1. scheelite calcium tungstate: HSE06+BSE lowest direct exciton binding energy 1.419 eV, lowest bright exciton energy 4.480 eV, 589 nm refractive index with excitonic contributions included 2.058; vs experiment: refractive index = 1.918 (scheelite, at 589 nm)